DFT results

Task: estimate the r2SCAN result for Fe₃Hg (P4₂/mcm, #132).
Answer: volume of the conventional unit cell 228.8 Å³ and number of atoms in the cell 16

Task: estimate the rVV10 result for ScSBr (C2/m, #12).
Answer: volume of the conventional unit cell (12 atoms) 336.2 Å³ and volume per atom 28.02 Å³

Task: estimate the SevenNet-0 (machine-learned potential) result for VMo₂N₃ (P3̄m1, #164).
Answer: volume of the conventional unit cell 116.5 Å³ and number of atoms in the cell 12

Q: What does r2SCAN give for Mn₅Co₆Ge (Immm, #71)?
A: The volume of the conventional unit cell (Z = 2) is 275.5 Å³.

Q: What does r2SCAN give for Lu₂Co₅RuB₄ (Cmmm, #65)?
A: The volume of the conventional unit cell (Z = 2) is 260.6 Å³.

Task: estimate the PBEsol result for GeO₂ (germanium dioxide) (Ima2, #46).
Answer: volume of the conventional unit cell (Z = 8) 460.7 Å³ and volume per atom 19.20 Å³

Task: estimate the PET-OMat-S (machine-learned potential) result for Ti4V2Ge5 (Ibam).
Answer: volume of the conventional unit cell (Z = 4) 675.2 Å³ and volume per atom 15.35 Å³

Task: estimate the r2SCAN result for ZrFe2P2 (I4/mmm).
Answer: volume of the conventional unit cell 126.0 Å³, number of formula units Z 2 and volume per atom 12.60 Å³

Task: estimate the PBEsol result for MgZn₅STe₂Se₃ (Pm, #6).
Answer: volume of the conventional unit cell 291.1 Å³ and number of atoms in the cell 12

Q: What does B3LYP give for CdCl2-type NiI2 (R-3m) (remark: it relaxed far from the starting structure)?
A: The volume of the conventional unit cell (hexagonal axes, Z = 3) is 418.9 Å³.

Q: What does HSE06 give for Ba₃PtPd₄Au₄ (P2, #3)?
A: The volume of the conventional unit cell (24 atoms) is 520.0 Å³ and the volume per atom is 21.67 Å³.

Task: estimate the r2SCAN+rVV10 result for sanguite (potassium copper trichloride) (P2₁/c, #14).
Answer: volume of the conventional unit cell 463.2 Å³, number of formula units Z 4 and volume per atom 23.16 Å³